Computed values

## Ca4Nb2O9 in P63/m, hexagonal
r2SCAN meta-GGA results
remark: without LO-TO splitting
highest zone-center phonon frequency: 811 cm-1

## CuPt2Sc in I4/mmm, tetragonal
SevenNet-0 (machine-learned potential) results
remark: without LO-TO splitting
highest zone-center phonon frequency: 184 cm-1

## AgF2K in P63/mmc, hexagonal, under biaxial strain of -1.5% in the (11-20) plane
r2SCAN meta-GGA results
remark: without LO-TO splitting
highest zone-center phonon frequency: 354 cm-1

## Na2Zn(OH)4 in P21/c
r2SCAN meta-GGA results
remark: without LO-TO splitting
highest zone-center phonon frequency: 3751 cm-1

## BO3PSr3 in P63/mmc, hexagonal
r2SCAN meta-GGA results
remark: without LO-TO splitting
highest zone-center phonon frequency: 1255 cm-1

## Heusler Ru2MnGa in Fm-3m
r2SCAN meta-GGA results
remark: without LO-TO splitting
highest zone-center phonon frequency: 249 cm-1

## AsGaIn5P5 in P3m1, trigonal, under biaxial strain of -1% in the (11-20) plane
r2SCAN meta-GGA results
remark: without LO-TO splitting
highest zone-center phonon frequency: 368 cm-1

## CGe2NZr4 in P-3m1, trigonal
DFT (PBEsol) results
remark: without LO-TO splitting
highest zone-center phonon frequency: 580 cm-1